| Crystal | Symmetry | Case | Method | Result | expt. |
|---|---|---|---|---|---|
| Hg5In2Se8 | I-4m2, #119 | - | r²SCAN+rVV10 | mean energy of the filled selenium 4p states measured from the valence band edge -2.30 eV | - |
| Ti6GaC | R-3 | - | r²SCAN+SOC | density of electronic states g(E) within roughly 0.4 eV on either side of the Fermi level 0.913 states/eV per atom | - |
| SrLaPSe | R3m, #160 | - | r²SCAN+rVV10 | compression modulus 59 GPa | - |
| Hf4FeCu3 | Pmmm, #47 | - | r2SCAN | theoretical band gap including spin-orbit coupling 0.00 eV | - |
| PdAgAl2 | P4/mmm | - | r2SCAN | free-carrier plasma frequency 7.47 eV; vF,rms 12.7 ×10⁵ m/s; ρ·λ 11.3 ×10⁻¹⁶ Ω m²; lowest plasma frequency ωp 7.45 eV; maximum plasma frequency 7.48 eV; product of bulk resistivity and mean free path (ρ0λ) along the optimal axis 11.1 ×10⁻¹⁶ Ω m² | - |
| cubic ScPd3(100)/cubic copper niobium selenide (100) | - | - | r²SCAN+rVV10 | minimum distance across the interface d_min 2.54 Å; dipole-induced potential shift at the interface 0.08 eV | - |
| Pd3Cu3Al2 | Pmmm, #47 | - | r2SCAN | DOS(EF) 0.26 per eV per atom | - |
| Sn2GeF8 | C2/m, #12 | hole carriers | HSE06 + spin-orbit coupling | (PF/τ)_max (300 K) 20 ×10¹⁰ W/(m K² s); (PF/τ)_max (600 K) 24 ×10¹⁰ W/(m K² s); (PF/τ)_max (900 K) 23 ×10¹⁰ W/(m K² s) | - |
| HfZr6Zn2 | P-1 | - | r2SCAN | V/N 20.9 Å^3/atom | - |
| aluminum antimonide/indium arsenide heterojunction, pseudomorphic on InAs(110) | - | - | HSE06 + spin-orbit coupling | conduction band offset of InAs with respect to AlSb -1.339 eV; valence band offset of AlSb with respect to InAs 0.277 eV; theoretical Eg(AlSb) 1.362 eV; theoretical Eg(InAs) 0.300 eV | the interface of AlSb with InAs: conduction band offset = 1.35 eV (AlSb's edge is the higher, InAs Gamma minimum to AlSb X minima); the interface of InAs with AlSb: valence band offset = 0.11 eV (AlSb's edge is the higher, 300 K) |
| Ti2AgAu | Pmm2, #25 | superlattice with a 1 + 1 repeat | LDA (VWN) | theoretical Eg 0.00 eV | - |
| Sn4PtS9Se | P3m1, #156 | neutral vacant Sn site (site 3 of 4), supercell size: 45 atoms | HSE06+D3(BJ) | theoretical max. energy gap near EF 0.884 eV; theoretical HOMO-LUMO energy gap ΔEHL 0.884 eV | - |